DFT results

CuCrO4 [Cmcm]
functional: r2SCAN
density ρ: 4.28 g/cm3
atomisation energy per atom: 4.56 eV atom⁻¹

HfNiGe [F-43m], on the lattice of HfNiSn
functional: vdW-DF-cx
largest atomic spin magnetic moment: 0.000 μB